TiSn₂O₆ (P4₂/mnm, #136), electrons / r2SCAN + SOC / (PF/τ)_max (600 K, abs(S) ≥ 100 μV/K) 15 ×10¹⁰ W/(m K² s)
Cu₂CdSnTe₃Se (Cm, #8), holes / HSE06 + SOC / (PF/τ)_max (300 K, abs(S) ≥ 100 μV/K) 4.6 ×10¹⁰ W/(m K² s) / (PF/τ)_max (600 K, abs(S) ≥ 100 μV/K) 17 ×10¹⁰ W/(m K² s) / (PF/τ)_max (900 K, abs(S) ≥ 100 μV/K) 35 ×10¹⁰ W/(m K² s)
CaSn₅Se₆ (C2/m, #12), electrons / r2SCAN + SOC (remark: The undoped crystal's own electrons and holes change the coefficient by 10 μV/K or more up to 10¹⁹ per cm³ at 600 K and up to 10¹⁹ at 900 K, and the second set's often at heavier doping and lower temperature too. Those values hang on the gap, and on giving electrons and holes the same relaxation time. r2SCAN usually makes a gap too narrow. HSE06 gives these bands a gap of 0.35 eV) / (PF/τ)_max (300 K, abs(S) ≥ 100 μV/K) 7.3 ×10¹⁰ W/(m K² s)
SnGe3S4 (Pm), electrons / HSE06 + SOC / (PF/τ)_max (600 K, abs(S) ≥ 100 μV/K) 26 ×10¹⁰ W/(m K² s)
Ga₅O₇(OH) (P6₃mc, #186), holes / HSE06 + SOC / maximum PF/τ at room temperature 12 ×10¹⁰ W/(m K² s) / maximum PF/τ at 600 K 16 ×10¹⁰ W/(m K² s) / maximum PF/τ at 900 K 17 ×10¹⁰ W/(m K² s)
CuMg₂GaSe₄ (I-42m, #121), holes / HSE06 + SOC / maximum PF/τ at room temperature 11 ×10¹⁰ W/(m K² s) / maximum PF/τ at 600 K 33 ×10¹⁰ W/(m K² s) / maximum PF/τ at 900 K 48 ×10¹⁰ W/(m K² s)
potassium diselenide (P-62m, #189), holes / HSE06 + SOC / maximum PF/τ at room temperature 5.8 ×10¹⁰ W/(m K² s) / maximum PF/τ at 600 K 18 ×10¹⁰ W/(m K² s) / maximum PF/τ at 900 K 31 ×10¹⁰ W/(m K² s)
Zn2OSe (I-42d), electrons / r2SCAN + SOC / maximum PF/τ at room temperature 1.5 ×10¹⁰ W/(m K² s) / maximum PF/τ at 600 K 4.0 ×10¹⁰ W/(m K² s) / maximum PF/τ at 900 K 7.2 ×10¹⁰ W/(m K² s)
BaAgTeF (P4/nmm, #129), electrons / HSE06 + SOC / (PF/τ)_max (300 K, abs(S) ≥ 100 μV/K) 2.2 ×10¹⁰ W/(m K² s) / (PF/τ)_max (600 K, abs(S) ≥ 100 μV/K) 7.5 ×10¹⁰ W/(m K² s) / (PF/τ)_max (900 K, abs(S) ≥ 100 μV/K) 28 ×10¹⁰ W/(m K² s)
La5AgSe8 (I-4), electrons / HSE06 + SOC / (PF/τ)_max (300 K, abs(S) ≥ 100 μV/K) 3.1 ×10¹⁰ W/(m K² s) / (PF/τ)_max (600 K, abs(S) ≥ 100 μV/K) 9.6 ×10¹⁰ W/(m K² s)
AgMg₂AlTe₄ (I-42m, #121), electrons / r2SCAN + SOC / maximum PF/τ at room temperature 13 ×10¹⁰ W/(m K² s) / maximum PF/τ at 600 K 38 ×10¹⁰ W/(m K² s) / maximum PF/τ at 900 K 58 ×10¹⁰ W/(m K² s)
Sr2CaMoO6 (P21/c), electrons / r2SCAN + SOC / maximum PF/τ at room temperature 15 ×10¹⁰ W/(m K² s) / maximum PF/τ at 600 K 33 ×10¹⁰ W/(m K² s) / maximum PF/τ at 900 K 42 ×10¹⁰ W/(m K² s)
monoclinic zinc diarsenide, electrons / HSE06 + SOC / maximum PF/τ at room temperature 8.8 ×10¹⁰ W/(m K² s) / maximum PF/τ at 600 K 25 ×10¹⁰ W/(m K² s) / maximum PF/τ at 900 K 43 ×10¹⁰ W/(m K² s)
α-germanium selenide (Pnma, #62), holes / r2SCAN + SOC (remark: The undoped crystal's own electrons and holes change the coefficient by 10 μV/K or more up to 10¹⁸ per cm³ at 900 K, and the second set's often at heavier doping and lower temperature too. Those values hang on the gap, and on giving electrons and holes the same relaxation time. r2SCAN usually makes a gap too narrow. HSE06 gives these bands a gap of 1.34 eV) / (PF/τ)_max (300 K, abs(S) ≥ 100 μV/K) 11 ×10¹⁰ W/(m K² s)
ZnIn₂Te₂S₂ (P1, #1), electrons / HSE06 + SOC / (PF/τ)_max (300 K, abs(S) ≥ 100 μV/K) 1.6 ×10¹⁰ W/(m K² s) / (PF/τ)_max (600 K, abs(S) ≥ 100 μV/K) 4.8 ×10¹⁰ W/(m K² s)
BiZnO₃ (R3, #146), electrons / r2SCAN + SOC (remark: The undoped crystal's own electrons and holes change the coefficient by 10 μV/K or more up to 10¹⁸ per cm³ at 600 K and up to 10¹⁹ at 900 K, and the second set's often at heavier doping and lower temperature too. Those values hang on the gap, and on giving electrons and holes the same relaxation time. r2SCAN usually makes a gap too narrow. HSE06 gives these bands a gap of 1.46 eV) / maximum PF/τ at room temperature 4.7 ×10¹⁰ W/(m K² s) / maximum PF/τ at 600 K 14 ×10¹⁰ W/(m K² s) / maximum PF/τ at 900 K 24 ×10¹⁰ W/(m K² s)
As2SeS2 (P21/c), electrons / r2SCAN + SOC / maximum PF/τ at room temperature 4.3 ×10¹⁰ W/(m K² s) / maximum PF/τ at 600 K 11 ×10¹⁰ W/(m K² s) / maximum PF/τ at 900 K 17 ×10¹⁰ W/(m K² s)
Ti3Sn7O20 (Cmmm), electrons / HSE06 + SOC / maximum PF/τ at room temperature 5.4 ×10¹⁰ W/(m K² s) / maximum PF/τ at 600 K 12 ×10¹⁰ W/(m K² s)
Sr2ZnO3 (Pnma), electrons / HSE06 + SOC / maximum PF/τ at room temperature 2.4 ×10¹⁰ W/(m K² s) / maximum PF/τ at 600 K 6.8 ×10¹⁰ W/(m K² s) / maximum PF/τ at 900 K 12 ×10¹⁰ W/(m K² s)
CdBeS₂ (P-4m2, #115), electrons / r2SCAN + SOC / (PF/τ)_max (900 K, abs(S) ≥ 100 μV/K) 10 ×10¹⁰ W/(m K² s)
perovskite KZnF3 (Pm-3m), electrons / r2SCAN + SOC / maximum PF/τ at room temperature 2.9 ×10¹⁰ W/(m K² s) / maximum PF/τ at 600 K 8.0 ×10¹⁰ W/(m K² s) / maximum PF/τ at 900 K 14 ×10¹⁰ W/(m K² s)
Ba₂RhTeO₆ (R-3m, #166), holes / HSE06 + SOC / (PF/τ)_max (300 K, abs(S) ≥ 100 μV/K) 4.9 ×10¹⁰ W/(m K² s) / (PF/τ)_max (600 K, abs(S) ≥ 100 μV/K) 9.3 ×10¹⁰ W/(m K² s)
Al₂Si₂O₇ (C2/c, #15), holes / HSE06 + SOC / maximum PF/τ at room temperature 9.7 ×10¹⁰ W/(m K² s) / maximum PF/τ at 600 K 16 ×10¹⁰ W/(m K² s) / maximum PF/τ at 900 K 18 ×10¹⁰ W/(m K² s)
Ag₂ZnSiTe₄ (I-4, #82), electrons / HSE06 + SOC / (PF/τ)_max (300 K, abs(S) ≥ 100 μV/K) 5.4 ×10¹⁰ W/(m K² s)
Ruddlesden-Popper Sr2HfO4 (I4/mmm), electrons / r2SCAN + SOC / maximum PF/τ at room temperature 8.6 ×10¹⁰ W/(m K² s) / maximum PF/τ at 600 K 18 ×10¹⁰ W/(m K² s) / maximum PF/τ at 900 K 28 ×10¹⁰ W/(m K² s)
CZTSe (I-42m, #121), electrons / r2SCAN + SOC (remark: The undoped crystal's own electrons and holes change the coefficient by 10 μV/K or more up to 10¹⁸ per cm³ at 300 K, up to 10¹⁹ at 600 K and up to 10²⁰ at 900 K, and the second set's often at heavier doping and lower temperature too. Those values hang on the gap, and on giving electrons and holes the same relaxation time. r2SCAN usually makes a gap too narrow. HSE06 gives these bands a gap of 0.57 eV) / (PF/τ)_max (600 K, abs(S) ≥ 100 μV/K) 13 ×10¹⁰ W/(m K² s)
Ca₂MgAsP (Cmc2₁, #36), electrons / r2SCAN + SOC / maximum PF/τ at room temperature 6.2 ×10¹⁰ W/(m K² s) / maximum PF/τ at 600 K 18 ×10¹⁰ W/(m K² s) / maximum PF/τ at 900 K 32 ×10¹⁰ W/(m K² s)
antimony trisulfide (P-1, #2), electrons / r2SCAN + SOC / maximum PF/τ at room temperature 5.3 ×10¹⁰ W/(m K² s) / maximum PF/τ at 600 K 13 ×10¹⁰ W/(m K² s) / maximum PF/τ at 900 K 18 ×10¹⁰ W/(m K² s)
YCu₂ScO₄ (P-3m1, #164), holes / HSE06 + SOC / maximum PF/τ at room temperature 33 ×10¹⁰ W/(m K² s) / maximum PF/τ at 600 K 63 ×10¹⁰ W/(m K² s) / maximum PF/τ at 900 K 83 ×10¹⁰ W/(m K² s)
B1 strontium oxide, holes / HSE06 + SOC / maximum PF/τ at room temperature 50 ×10¹⁰ W/(m K² s) / maximum PF/τ at 600 K 120 ×10¹⁰ W/(m K² s) / maximum PF/τ at 900 K 160 ×10¹⁰ W/(m K² s)
silver diphosphide (P2₁/c, #14), electrons / r2SCAN + SOC (remark: The undoped crystal's own electrons and holes change the coefficient by 10 μV/K or more up to 10¹⁸ per cm³ at 900 K, and the second set's often at heavier doping and lower temperature too. Those values hang on the gap, and on giving electrons and holes the same relaxation time. r2SCAN usually makes a gap too narrow. HSE06 gives these bands a gap of 1.23 eV) / maximum PF/τ at room temperature 14 ×10¹⁰ W/(m K² s) / maximum PF/τ at 600 K 39 ×10¹⁰ W/(m K² s) / maximum PF/τ at 900 K 67 ×10¹⁰ W/(m K² s)
wurtzite-derived Mg2SbN3 (Cmc21), electrons / HSE06 + SOC / maximum PF/τ at room temperature 2.0 ×10¹⁰ W/(m K² s) / maximum PF/τ at 600 K 5.5 ×10¹⁰ W/(m K² s) / maximum PF/τ at 900 K 9.9 ×10¹⁰ W/(m K² s)